K3ClBr2 in P-3m1, trigonal, pressurized to 1.5 GPa by r2SCAN+D4 -> lowest optical phonon frequency at Γ (imaginary shown as negative) 69.73 cm^-1, average electronic part of the relative permittivity 2.480, mean long-wavelength refractive index 1.575, birefringence n∥ − n⊥ relative to the optic axis -0.002
Ba2GaSn in Amm2, orthorhombic by SevenNet-l3i5 (machine-learned potential) -> lowest optical phonon frequency at Γ (imaginary shown as negative) 48.47 cm^-1
YAlN2 in P2/m by PBEsol -> lowest optical phonon frequency at Γ (imaginary shown as negative) -263.7 cm^-1
Pb3SnSe4 in R-3m, rhombohedral, -3% equibiaxial strain in (0001), other strain components zero by r2SCAN -> lowest optical phonon frequency at Γ (imaginary shown as negative) 42.35 cm^-1
fluorite-type PtSn2, +2.4% equibiaxial strain in (110), other strain components zero by r2SCAN -> lowest optical phonon frequency at Γ (imaginary shown as negative) 106.1 cm^-1
yttrium niobate in P2/c, monoclinic, uniaxially strained by +2.4% along [100] by HSE06 -> lowest optical phonon frequency at Γ (imaginary shown as negative) 141.3 cm^-1
Zn2Ge2P2SbAs in P1, triclinic, (001)-plane biaxial strain: +0.8% by PBEsol -> lowest optical phonon frequency at Γ (imaginary shown as negative) 68.66 cm^-1
EuIrGe2 in R-3m, rhombohedral by PBEsol (remark: doubtful: differences from other cells or methods may come from unequal k-meshes, smearings or other settings) -> lowest optical phonon frequency at Γ (imaginary shown as negative) 92.94 cm^-1
MgIn2SnAs4 in I-42m, tetragonal, (001)-plane biaxial strain: +1% by HSE06 -> lowest optical phonon frequency at Γ (imaginary shown as negative) 63.44 cm^-1
Co3Ga2Ge in Cmmm, orthorhombic, shear strain of +1.2% between the [100] and [001] directions by r2SCAN -> lowest optical phonon frequency at Γ (imaginary shown as negative) 107.7 cm^-1
Ti4CrMoFe2 in P4/mmm, tetragonal by PBEsol -> lowest optical phonon frequency at Γ (imaginary shown as negative) 166.3 cm^-1
Na2Ga2OSe3 in C2 by MACE-MPA-0+D3(BJ) (machine-learned potential) -> lowest optical phonon frequency at Γ (imaginary shown as negative) 66.15 cm^-1
PtSSe in C2/m, monoclinic, (100)-plane biaxial strain: +1.2% by rVV10 -> lowest optical phonon frequency at Γ (imaginary shown as negative) 92.64 cm^-1
Ti3C2N in P-3m1, trigonal by r2SCAN -> lowest optical phonon frequency at Γ (imaginary shown as negative) 182.6 cm^-1
tin telluride in Pnma, orthorhombic, pressurized to 4 GPa by r2SCAN+rVV10 -> lowest optical phonon frequency at Γ (imaginary shown as negative) 25.85 cm^-1
Rh7In in Fm-3m, cubic by vdW-DF-cx -> lowest optical phonon frequency at Γ (imaginary shown as negative) 104.5 cm^-1
AuAlS2 in Pccm, orthorhombic by rev-vdW-DF2 -> lowest optical phonon frequency at Γ (imaginary shown as negative) 39.73 cm^-1
Ag2ZnGeS3Te in Cm, monoclinic by SevenNet-0 (machine-learned potential) -> lowest optical phonon frequency at Γ (imaginary shown as negative) 38.61 cm^-1
CaHgNi4 in F-43m, cubic by PET-OMat-S (machine-learned potential) -> lowest optical phonon frequency at Γ (imaginary shown as negative) 93.44 cm^-1
Sc2CO in R-3m, rhombohedral by MACE-MPA-0 (machine-learned potential) -> lowest optical phonon frequency at Γ (imaginary shown as negative) 43.38 cm^-1
TaWMoRu in F-43m, cubic by LDA -> lowest optical phonon frequency at Γ (imaginary shown as negative) 122.8 cm^-1
Ba2CdH6 in Fm-3m, cubic by LDA -> lowest optical phonon frequency at Γ (imaginary shown as negative) 104.9 cm^-1, average electronic part of the relative permittivity 6.528, mean long-wavelength refractive index 2.555, birefringence n∥ − n⊥ relative to the optic axis 0.000
lanthanum ditelluride in C2/m, monoclinic, uniaxially strained by +0.75% along [100] by r2SCAN -> lowest optical phonon frequency at Γ (imaginary shown as negative) 42.17 cm^-1
PbCdSn2Se4 in P2/m, monoclinic, (001)-plane biaxial strain: +0.8% by LDA -> lowest optical phonon frequency at Γ (imaginary shown as negative) 38.22 cm^-1
Ba2ReH7 in Cm, monoclinic by r2SCAN -> lowest optical phonon frequency at Γ (imaginary shown as negative) 34.46 cm^-1, average electronic part of the relative permittivity 4.172, mean long-wavelength refractive index 2.042
Rb4AuI2Cl in P2/m by PBEsol -> lowest optical phonon frequency at Γ (imaginary shown as negative) 23.97 cm^-1, average electronic part of the relative permittivity 2.996, mean long-wavelength refractive index 1.731
Sc2TiAlO in P4/mmm, tetragonal by HSE06 -> lowest optical phonon frequency at Γ (imaginary shown as negative) 169.2 cm^-1
LiYNiSi in F-43m, cubic by AM05 -> lowest optical phonon frequency at Γ (imaginary shown as negative) 185.7 cm^-1
KVF2Cl2 in P4/mmm, tetragonal by MACE-MPA-0 (machine-learned potential) -> lowest optical phonon frequency at Γ (imaginary shown as negative) 78.44 cm^-1
Ti4CN3 in P-3m1 by PET-OMat-S (machine-learned potential) -> lowest optical phonon frequency at Γ (imaginary shown as negative) 119.6 cm^-1
strontium triarsenide in C2/m, monoclinic, same cell size and shape as SrP3 by r2SCAN -> lowest optical phonon frequency at Γ (imaginary shown as negative) 49.17 cm^-1
Nb5Pd in Cmmm, +2% biaxial strain in the (010) plane, other dimensions held by HSE06 -> lowest optical phonon frequency at Γ (imaginary shown as negative) 90.85 cm^-1